DFT results

When Ag$_{3}$F$_{2}$S in No. 12 is calculated with optB88-vdW, the unit cell volume (Z = 2) is 196.5 Å³ and the volume per atom is 16.37 Å³.

We ran r2SCAN meta-GGA on Ca$_{5}$O$_{6}$Sr in No. 12 and found that its conventional cell volume (Z = 2) is 344.4 Å³.

When CuFeSe2 in P-42m is calculated with r2SCAN+D3 (remark: D3 may have made this false), the unit-cell volume (8 atoms) is 165.9 Å³.

When alpha-PbO2-type GeO$_{2}$ is calculated with rigid-ion Morse (force field), the unit cell volume is 112.2 Å³ and the number of formula units Z is 4.

When NiSmB4 in I4/mmm is calculated with r2SCAN meta-GGA, the unit cell volume is 494.4 Å³ and the number of formula units Z is 8.

We ran r2SCAN meta-GGA on GeMoO5 in Ima2 and found that its unit cell volume is 387.5 Å³, its number of atoms in the cell is 28 and its volume per atom is 13.84 Å³.

We ran r2SCAN+SOC on CuPd$_{2}$Ti in No. 139 and found that its unit cell volume is 112.5 Å³ and its number of atoms in the cell is 8.

We ran CHGNet 0.3.0 (machine-learned potential) on FeGeSc in No. 189 and found that its conventional cell volume (9 atoms) is 143.4 Å³.

We ran RPBE+D3 on ordered InSb$_{0.25}$As$_{0.75}$ in No. 156 and found that its volume of the unit cell is 247.6 Å³ and its number of atoms in the cell is 8.

We ran rev-vdW-DF2 on yellow HgI$_{2}$ in No. 36 and found that its unit-cell volume (12 atoms) is 473.5 Å³.

When Cs$_{2}$I$_{2}$K$_{2}$O in No. 139 is calculated with r2SCAN+D3(BJ), the volume of the unit cell (Z = 2) is 549.5 Å³.

When ordered Sn$_{0.5}$Si$_{0.5}$O$_{2}$ in No. 216 is calculated with DFT (PBEsol), the volume of the conventional unit cell (24 atoms) is 539.5 Å³.

When ThCo2 in Cmmm is calculated with r2SCAN meta-GGA, the cell volume V is 111.5 Å³, the number of formula units Z is 2 and the volume per atom is 18.59 Å³.

When AgH$_{4}$NaPt in No. 119 is calculated with MACE-MPA-0 (machine-learned potential), the volume of the conventional unit cell is 167.9 Å³ and the number of atoms in the cell is 14.

We ran HISS on ordered ZnSe$_{0.25}$Te$_{0.75}$ in No. 123 and found that its unit-cell volume (8 atoms) is 179.4 Å³ and its volume per atom is 22.42 Å³.

We ran r2SCAN meta-GGA on LaPdZnGa2 in I-4m2 and found that its unit-cell volume (Z = 2) is 196.1 Å³.

When CuF$_{4}$Sc in No. 166 is calculated with DFT (PBEsol), the volume of the conventional unit cell (hexagonal axes, Z = 3) is 207.7 Å³.

We ran r2SCAN meta-GGA on Ge$_{2}$SiSnTe$_{8}$ in No. 81 (remark: doubtful: it relaxed to a cell whose proportions differ from the given one's by over 8%) and found that its cell volume is 442.0 Å³ and its number of atoms in the cell is 12.

We ran DFT (PBEsol) on chalcopyrite AgGaSe2 in I-42d and found that its conventional cell volume (16 atoms) is 388.6 Å³ and its volume per atom is 24.29 Å³.

We ran HSE06 hybrid DFT on CsHMoO$_{9}$Sb$_{2}$ in No. 14 (remark: doubtful: the cell isn't fully relaxed) and found that its volume of the unit cell is 927.3 Å³ and its number of formula units Z is 4.

We ran MS1 on AuNb$_{6}$Pt in No. 200 and found that its cell volume V (Z = 1) is 138.1 Å³.

We ran PET-MAD-S 1.6 (machine-learned potential) on Al$_{2}$B$_{6}$Cr$_{6}$Ga in No. 12 and found that its volume of the unit cell is 277.6 Å³, its number of formula units Z is 2 and its volume per atom is 9.254 Å³.

When 1T-CS$_{2}$Ta$_{2}$ in No. 164 is calculated with vdW-DF3-opt2, the conventional cell volume is 79.30 Å³ and the number of formula units Z is 1.

We ran r2SCAN+rVV10 on Li$_{2}$Sb$_{2}$Th in No. 164 and found that its volume of the unit cell (Z = 1) is 133.9 Å³.